DFT results

| Compound | Symmetry | Case | expt. | Theory | Remark | Result |
|---|---|---|---|---|---|---|
| Sr₃Ca₃TiS₈ | R3̄m | - | - | r2SCAN+rVV10 | - | maximum phonon frequency 346 cm^-1; frequency of the highest longitudinal optical (LO) mode at the Γ point 346 cm^-1; mean phonon frequency 192 cm^-1; Debye temperature from the mean phonon frequency 369 K; largest gap in the phonon spectrum 0 cm^-1; zero-point vibrational energy 35.8 meV atom⁻¹ |
| Sr/AlSb(001) | - | - | - | r2SCAN with HSE06 band edges | this method failed a lab check: a barrier's change between two contacts on one III–V crystal; this method failed a lab check: a barrier's change between two nitrides or other such compounds on Si or Ge | n-type SBH 0.35 eV; p-type SBH 1.22 eV |
| Fe₃Al₂Si | P3̄m1 | - | - | DFT-LDA | - | density of electronic states g(E) within roughly 0.2 eV on either side of the Fermi level 0.898 states/eV per atom; degree of spin polarisation around EF -37.95 %; largest single-site spin moment (m_max) 0.390 Bohr magnetons |
| YAu2ZnAl2 | P-3m1 | - | - | r2SCAN meta-GGA | - | shear elastic modulus 29.6 GPa; elastic modulus 80.9 GPa; lateral contraction ratio ν 0.37; ρ_calc 8.94 g/cm3; inverse volume compressibility 97.8 GPa; universal anisotropy index (5G_V/GR + KV/KR − 6) 1.9 |
| rock-salt LaS | Fm-3m | - | formation enthalpy = -456 kJ/mol (298 K) | MS2 | - | ΔHf -2.30 eV per atom |
| amorphous 62.7ZrO₂–18.3Ta₂O₅–18.9HfO₂ (mol%) | - | - | - | r2SCAN+rVV10 | a learned potential made the glass | volumetric mass density 7.079 g/cm3; Young's modulus E 142.749 GPa; average cation coordination number 6.401; mean bond distance 2.091 angstrom; energy of formation -3.461 eV per atom |
| AgGaAl₄S₈ | P4̄2m | negative charge carriers (e⁻) | - | r2SCAN + spin-orbit coupling | - | maximum PF/τ at room temperature 10 ×10¹⁰ W/(m K² s); maximum PF/τ at 600 K 29 ×10¹⁰ W/(m K² s); maximum PF/τ at 900 K 48 ×10¹⁰ W/(m K² s) |
| zinc-blende InP | F-43m | O on P's site, in the growth that favours it most | - | r2SCAN+rVV10 with HSE06 band edges | - | formation energy at the VBM for charge state +1 0.85 eV; formation energy at the VBM for charge state 0 1.84 eV; formation energy at the VBM for charge state -1 3.17 eV; formation energy at the VBM for charge state -2 5.46 eV |
| Y2ScRhGa3Si2 | Amm2 | - | - | r2SCAN meta-GGA | - | density of electronic states at εF 0.24 per eV per atom |
| Ga27As25N2 | P1 | - | - | r2SCAN meta-GGA | - | shortest Ga–N bond length 2.02 angstrom; shortest Ga–As bond length 2.40 angstrom |
| Hf3Pt4 | I4/mmm | - | - | DFT (PBEsol) | - | ΔHf -0.97 eV per atom |
| Cr(110) on TiN(001) (rock salt structure) | - | - | - | r2SCAN+rVV10 | - | W_sep 2.43 J/m^2; min(W_sep, 2γ_metal) 2.43 J/m^2; equilibrium wetting angle θeq 103 °; metal–substrate distance 2.22 angstrom |
| YAg₃S₃ | R3̄ | hole carriers | - | HSE06 + spin-orbit coupling | - | Seebeck coefficient at room temperature and a carrier concentration of 1e+18 cm⁻³ 529 μV K⁻¹; Seebeck coefficient at room temperature and a carrier concentration of 1e+19 cm⁻³ 338 μV K⁻¹; Seebeck coefficient at room temperature and a carrier concentration of 1e+20 cm⁻³ 195 μV K⁻¹; Seebeck coefficient at room temperature and a carrier concentration of 1e+21 cm⁻³ 70 μV K⁻¹ |
| Mg₁₀TiSnO₈(BO₃)₄ | C2/m | - | - | r2SCAN meta-GGA | - | ΔE_hull 0.0 meV atom⁻¹; cohesion energy 5.84 eV per atom; ρ_calc 3.69 g/cm3; energy of formation including the spin-orbit interaction -2.881 eV per atom |
| AgMgVO₄ | I4̄ | - | - | r2SCAN meta-GGA | - | magnitude of e²qQ/h at the O site 1.54 MHz; max. NQR freq. (O) 0.432 MHz |
| SrTi₂H₆ | P1̄ | - | - | r2SCAN meta-GGA | the magnetic order is undecided | maximum atomic magnetic moment μ_max 0.10 Bohr magnetons; Js 0.01 T; absolute value of the spin polarization at EF 9 %; energy of the lowest non-ferromagnetic order relative to the ferromagnetic state 2 meV per magnetic atom |
| Li2CrV3O8 | C2/c | - | - | r2SCAN+U | - | Js 0.083 T |
| CaFeOSe(110) surface | Cmc2₁ | CaSe termination above CaSe, from the bulk band edges | - | HSE06 hybrid DFT | - | surface ionization potential (IP) 5.09 eV |
| TbMoB₄ | Pbam | - | - | r2SCAN shifted to the HSE06 gap | - | a-axis refractive index at 589 nm 3.78; refractive index n along [010] at λ = 589 nm 4.04; refractive index along the c axis at 589 nm 3.83 |
| LiTl₃Sb₂Se₆ | C2/m | - | - | r2SCAN+rVV10 | - | Drude plasma energy ħΩ_p 2.72 eV; RMS Fermi velocity 4.28 ×10⁵ m/s; bulk resistivity × electron mean free path 30.2 ×10⁻¹⁶ Ω m²; lowest Drude plasma frequency 2.27 eV; largest intraband plasma frequency 2.99 eV; resistivity–mean free path product along the best axis 25.0 ×10⁻¹⁶ Ω m² |
| Ca₂Ir₃CuSn₄ | P4̄m2 | - | - | r2SCAN meta-GGA | - | ρ_calc 9.23 g/cm3 |
| wurtzite indium(III) antimonide | P6₃mc | - | - | r2SCAN + spin-orbit coupling | The undoped crystal's own electrons and holes change the coefficient by 10 μV/K or more up to 10¹⁹ per cm³ at 300 K, up to 10¹⁹ at 600 K and up to 10¹⁹ at 900 K, and the second set's often at heavier doping and lower temperature too. Those values, of which some even have their sign reversed, hang on the gap, and on giving electrons and holes the same relaxation time. r2SCAN can close a real gap. HSE06 gives these bands a gap of 0.12 eV | Sa (undoped, 300 K) -72 μV K⁻¹; Sa (undoped, 600 K) -76 μV K⁻¹; Sa (undoped, 900 K) -110 μV K⁻¹; undoped thermopower at room temperature with ∇T along c -94 μV K⁻¹; undoped thermopower at 600 K with ∇T along c -96 μV K⁻¹; undoped thermopower at 900 K with ∇T along c -80 μV K⁻¹ |
| amorphous Si92B8 oxynitride with 60% N | - | - | - | r2SCAN+rVV10 | a learned potential made the glass | high-frequency relative permittivity (ε∞) 3.32; εs 6.43 |
| H8TiP2F6 | P-3m1 | - | - | rev-vdW-DF2 | - | ΔHf -1.43 eV per atom |
| NbNiIr | P6₃/mmc | - | - | r2SCAN meta-GGA | - | mean imaginary dielectric constant ε₂ due to interband transitions at wavelengths of 800 to 2500 nm 43 |
| Y6Mg23Si | Fm-3m | - | - | r2SCAN meta-GGA | - | interband imaginary permittivity ε″ at 0.5 eV 103; interband imaginary permittivity ε″ at 0.75 eV 85; interband imaginary permittivity ε″ at 1 eV 58; interband imaginary permittivity ε″ at 1.25 eV 41; interband imaginary permittivity ε″ at 1.5 eV 21; interband imaginary permittivity ε″ at 2 eV 22 |
| Zr₆RhAs₂ | P6̄2m | - | - | r2SCAN meta-GGA | - | Zr 4d electron count per atom (filled states) 3.1; band center ε_4d − EF of occupied Zr states -1.85 eV; Rh 4d electron count per atom (filled states) 8.2; band center ε_4d − EF of occupied Rh states -3.38 eV; As 4s electron count per atom (filled states) 1.5; band center ε_4s − EF of occupied As states -11.63 eV |
| GdPdSn | Pnma | - | - | r2SCAN meta-GGA | - | average Gd Bader charge 1.57 e; average Pd Bader charge -1.16 e; average Sn Bader charge -0.40 e |
| Bi4In2Se9 | P-3c1 | - | - | r2SCAN's bands fitted to HSE06's (with spin-orbit coupling) | - | SOC-included HSE06 gap of the input bands 0.41 eV |
| C₆H₁₂O | Pc | - | - | r2SCAN+rVV10 | - | CBM effective mass 2.30 mₑ |
| Y₃CuO₆ | P1̄ | Cu vacancy | - | r2SCAN with HSE06 band edges | - | number of unpaired spins in charge state +3 2; number of unpaired spins in charge state +2 1; number of unpaired spins in charge state +1 0.00; number of unpaired spins in charge state 0 1; number of unpaired spins in charge state -1 0.00; number of unpaired spins in charge state -3 0.00 |
| cubic barium chloride | - | - | BaCl2 (Pnma): static permittivity = 11.4 (293 K, anhydrous, at 60 MHz) | r2SCAN and r2SCAN+rVV10 | - | static εr 6.8 |